Task: estimate the r2SCAN+U result for Cr₃CoY₄O₁₂ (P-1) (remark: without LO-TO splitting).
Answer: maximum zone-center phonon frequency (no LO-TO splitting) 712 cm⁻¹

Task: estimate the DFT-PBEsol result for MgCd2Zn3Te6 (Cm) (remark: without LO-TO splitting).
Answer: maximum zone-center phonon frequency (no LO-TO splitting) 266 cm⁻¹

Task: estimate the PET-OMAD-S+D3(BJ) (machine-learned potential) result for Bi₂SrO₄ (C2/m) ((100) in-plane biaxial strain of -0.75%) (remark: without LO-TO splitting).
Answer: maximum zone-center phonon frequency (no LO-TO splitting) 649 cm⁻¹

Task: estimate the PET-MAD-S 1.6 (machine-learned potential) result for a 2D form of B₂NSb (+0.75% in-plane biaxial strain) (remark: without LO-TO splitting).
Answer: maximum zone-center phonon frequency (no LO-TO splitting) 1143 cm⁻¹

Task: estimate the r2SCAN+rVV10 result for TeSe₂ (C2) (remark: without LO-TO splitting).
Answer: maximum zone-center phonon frequency (no LO-TO splitting) 195 cm⁻¹

Q: What does DFT-r2SCAN give for Mn2AlGe (I4mm) (+2% uniaxial strain along [110], other dimensions held) (remark: without LO-TO splitting)?
A: The maximum zone-center phonon frequency (no LO-TO splitting) is 430 cm⁻¹.

Q: What does DFT-HSE06 give for Ca3Ag2Zn2P4 (P-3m1) (remark: without LO-TO splitting)?
A: The maximum zone-center phonon frequency (no LO-TO splitting) is 301 cm⁻¹.

Q: What does DFT-HSE06 give for RbWF6 (R-3) (on the lattice of RbCrF6) (remark: without LO-TO splitting)?
A: The maximum zone-center phonon frequency (no LO-TO splitting) is 706 cm⁻¹.

Task: estimate the r2SCAN+rVV10 result for Se₂S (P1) (remark: without LO-TO splitting).
Answer: maximum zone-center phonon frequency (no LO-TO splitting) 362 cm⁻¹

Q: What does DFT-HSE06 give for NaLiSO₄ (I-4) (remark: without LO-TO splitting)?
A: The maximum zone-center phonon frequency (no LO-TO splitting) is 1124 cm⁻¹.

Task: estimate the CHGNet 0.3.0+D3(BJ) (machine-learned potential) result for C7H4Cl2O (P21) (remark: without LO-TO splitting).
Answer: maximum zone-center phonon frequency (no LO-TO splitting) 3234 cm⁻¹

Q: What does DFT-PBEsol give for TaVWRu (P4mm) (-1.5% uniaxial strain along [110]) (remark: doubtful: differences from other cells or methods may come from unequal k-meshes, smearings or other settings; without LO-TO splitting)?
A: The maximum zone-center phonon frequency (no LO-TO splitting) is 307 cm⁻¹.

Q: What does DFT-PBEsol give for TiCaF₆ (Fm-3m) (remark: without LO-TO splitting)?
A: The maximum zone-center phonon frequency (no LO-TO splitting) is 643 cm⁻¹.

Q: What does SevenNet-0 (machine-learned potential) give for SnGeSi10 (P3m1) (remark: without LO-TO splitting)?
A: The maximum zone-center phonon frequency (no LO-TO splitting) is 413 cm⁻¹.

Task: estimate the MACE-MPA-0 (machine-learned potential) result for ZnYAsO (R-3m) (remark: without LO-TO splitting).
Answer: maximum zone-center phonon frequency (no LO-TO splitting) 399 cm⁻¹

Task: estimate the DFT-r2SCAN result for Ag₂SrO₃ (Pmmn) (remark: has imaginary modes; without LO-TO splitting).
Answer: maximum zone-center phonon frequency (no LO-TO splitting) 509 cm⁻¹

Task: estimate the DFT-PBEsol result for CuKH₂ (I-42d) (remark: without LO-TO splitting).
Answer: maximum zone-center phonon frequency (no LO-TO splitting) 1735 cm⁻¹

Q: What does DFT-r2SCAN give for SnCdK₂O₄ (C2) (remark: without LO-TO splitting)?
A: The maximum zone-center phonon frequency (no LO-TO splitting) is 664 cm⁻¹.

Task: estimate the PET-MAD-S 1.6 (machine-learned potential) result for RhIn2 (Fm-3m) (remark: without LO-TO splitting).
Answer: maximum zone-center phonon frequency (no LO-TO splitting) 160 cm⁻¹

Task: estimate the CHGNet 0.3.0 (machine-learned potential) result for Ta2Li (P21/m) (at 10 GPa) (remark: doubtful: it relaxed to a cell whose proportions differ from the given one's by over 8%; without LO-TO splitting).
Answer: maximum zone-center phonon frequency (no LO-TO splitting) 441 cm⁻¹

Task: estimate the PET-OMat-S+D3(BJ) (machine-learned potential) result for AlCd₂AuS₄ (I-42m) (remark: without LO-TO splitting).
Answer: maximum zone-center phonon frequency (no LO-TO splitting) 427 cm⁻¹

Task: estimate the DFT-PBEsol result for SnGa₄Sb₂Te (I-42m) (remark: without LO-TO splitting).
Answer: maximum zone-center phonon frequency (no LO-TO splitting) 232 cm⁻¹

Task: estimate the PET-OMAD-S (machine-learned potential) result for Ga₃In₅Sb₈ (R3m) (remark: without LO-TO splitting).
Answer: maximum zone-center phonon frequency (no LO-TO splitting) 206 cm⁻¹

Task: estimate the r2SCAN+rVV10 result for CdSe (P6₃/m) (remark: without LO-TO splitting).
Answer: maximum zone-center phonon frequency (no LO-TO splitting) 222 cm⁻¹